First-principles data

rhombohedral Al6As5Sb (space group R3), neutral Sb antisite on the As site (Sb(As)) (site 3 of 3), pure-element reservoirs, 48-atom supercell; HSE06 hybrid DFT (remark: doubtful: it includes the strain energy of another functional's geometry); formation energy 0.94 eV
hexagonal LiBaP (space group P63/mmc), neutral Li vacancy (V(Li)), pure-element reservoirs, 24-atom supercell; r2SCAN meta-GGA; formation energy 1.80 eV
Sn2Si3 (space group I-4m2), neutral Sn-on-Si antisite (site 2 of 3), 30-atom cell, Si-rich; AM05 (remark: doubtful: it includes the strain energy of another functional's geometry); formation energy -0.32 eV
Mg2CdZn2S5 (space group Cmc21), neutral Cd vacancy, Cd-rich; r2SCAN meta-GGA; formation energy 4.58 eV
A15 Mo3Al (space group Pm-3n), neutral Mo vacancy (V(Mo)), at the Mo-rich extreme; r2SCAN meta-GGA; formation energy 3.54 eV
orthorhombic Y4C5 (space group Pbam), neutral Y vacancy (V(Y)), 4g (0.11, 0.2, 0), yttrium-rich growth; r2SCAN meta-GGA; formation energy 3.97 eV
triclinic Ba3Sr3Ca8 (space group P-1), neutral Ca vacancy (V(Ca)) (next to 4 Ba, 6 Ca and 2 Sr), pure-element reservoirs, 28-atom supercell; DFT (PBEsol); formation energy 1.04 eV
Fe5Co2Ni (space group I4/mmm), neutral Ni-on-Co antisite, 32-atom cell, from the pure elements; optPBE-vdW (remark: doubtful: it includes the strain energy of another functional's geometry); formation energy 0.31 eV
trigonal KAgRuF6 (space group P312), neutral interstitial K (K(i)), pure-element reservoirs, 27-atom supercell; DFT (PBEsol); formation energy -2.69 eV
cubic GaMo4Se8 (space group F-43m), neutral Ga vacancy (V(Ga)), at the Ga-rich extreme; r2SCAN meta-GGA; formation energy 2.69 eV
TaWMo2N4 (space group C2), neutral N vacancy (next to 3 Mo, 2 Ta and 1 W), 24-atom cell, from the pure elements; r2SCAN meta-GGA; formation energy 1.32 eV
monoclinic Rb2ThSnS4 (space group P2/m), neutral S vacancy (V(S)) (next to 2 Sn and 1 Th), pure-element reservoirs, 32-atom supercell; HSE06 hybrid DFT; formation energy 3.63 eV
orthorhombic Mo2IrRh5 (space group Amm2), neutral Rh vacancy (V(Rh)) (site 3 of 3), pure-element reservoirs, 32-atom supercell; MACE-MPA-0 (machine-learned potential); formation energy 2.40 eV
hexagonal GeSb4Te7 (space group P-3m1), neutral Te vacancy, Te-rich; r2SCAN+rVV10; formation energy 1.51 eV
TiMo3Se4Te4 (space group P3m1), neutral Mo vacancy (site 2 of 3), 36-atom cell, from the pure elements; rVV10; formation energy 3.29 eV
hexagonal AlNb4N5 (space group P63/mmc), neutral Al vacancy (V(Al)), at the Al-rich extreme; r2SCAN meta-GGA; formation energy 3.57 eV
monoclinic In6GaAlN8 (space group Pm), neutral N vacancy (V(N)) (site 7 of 8), pure-element reservoirs, 32-atom supercell; SCAN+rVV10 (remark: doubtful: it includes the strain energy of another functional's geometry); formation energy 3.32 eV
tetragonal RuPtNi2Al2 (space group P4mm), neutral Al antisite on the Ni site (Al(Ni)) (13-fold site), pure-element reservoirs, 24-atom supercell; r2SCAN meta-GGA; formation energy -0.55 eV
Fe3PtPd3Ni5 (space group Pm), neutral Pt-on-Fe antisite (next to 6 Ni, 4 Pd and 2 Pt), 24-atom cell, from the pure elements; r2SCAN meta-GGA; formation energy 0.53 eV
In7P2Sb5 (space group P1), neutral Sb vacancy (site 4 of 5), 28-atom cell, from the pure elements; r2SCAN meta-GGA; formation energy 2.43 eV
orthorhombic Y2Ga3Al3 (space group Pmmm), neutral Y vacancy (V(Y)), pure-element reservoirs, 32-atom supercell; HSE06 hybrid DFT (remark: doubtful: it includes the strain energy of another functional's geometry); formation energy 2.83 eV
hexagonal SrLaPt2P2 (space group P63/mmc), neutral interstitial Pt (Pt(i)), pure-element reservoirs, 48-atom supercell; r2SCAN+D3(BJ)-ATM; formation energy 1.05 eV
tetragonal Zr5Ru (space group P4/mmm), neutral Ru vacancy (V(Ru)), 24-atom supercell, Zr-rich conditions; r2SCAN-L (remark: doubtful: it includes the strain energy of another functional's geometry); formation energy 0.76 eV
monoclinic Ga2Si2O7 (space group C2/c), neutral O vacancy (V(O)), at the O-rich extreme; r2SCAN meta-GGA; formation energy 5.13 eV
rhombohedral BaNb2V2O11 (space group R-3m), neutral O vacancy (Vac(O)), Wyckoff position 6c at (0, 0, 0.34), O-rich limit; r2SCAN meta-GGA; formation energy 4.61 eV
TlAsTe2 (space group R3m), neutral Tl vacancy, 28-atom cell, from the pure elements; DFT (PBEsol); formation energy 0.74 eV
orthorhombic Mg8Pt2Bi3 (space group Cmmm), neutral Mg antisite on the Pt site (Mg(Pt)), pure-element reservoirs, 26-atom supercell; HSE06 hybrid DFT (remark: doubtful: it includes the strain energy of another functional's geometry); formation energy 3.42 eV
cubic Zr3Al2O (space group P4132), neutral Zr vacancy (V(Zr)), at the Zr-rich extreme; r2SCAN meta-GGA; formation energy 2.23 eV
sodalite-type tetracalcium trialuminate, neutral O vacancy (V(O)), 2a site (0, 0, 0), O-rich conditions; r2SCAN meta-GGA; formation energy 6.17 eV
MoSi2-type Zr2Pd (space group I4/mmm), neutral Pd vacancy (V(Pd)), at the Pd-rich extreme; r2SCAN meta-GGA; formation energy 2.21 eV
trigonal hafnium triiodide (space group P-31m), neutral Hf vacancy (V(Hf)), 24-atom supercell, I-rich conditions; rVV10; formation energy -4.62 eV
tetragonal Al2SbP (space group I-42d), neutral P vacancy (V(P)), at the P-rich extreme; r2SCAN+rVV10; formation energy 4.15 eV